Calculated properties

Formula; Symmetry; experimental value; Method; Result
C13H19N3O2; P21; -; r2SCAN+rVV10; "C–H nearest-neighbor distance 1.09 Å; N–N nearest-neighbor distance 1.25 Å; C–O nearest-neighbor distance 1.43 Å; C–N nearest-neighbor distance 1.46 Å"
chalcopyrite LiInTe2; I-42d; band gap = 1.46 eV (chalcopyrite); MS2; calculated band gap 1.8 eV